monoclinic SnTeS4 (space group P2/m, no. 10)
functional: r²SCAN+rVV10
mean atomic volume: 23.9 Å³ per atom

rhombohedral La2MgNi16 (space group R3m, no. 160)
functional: r²SCAN
mean atomic volume: 13.0 Å³ per atom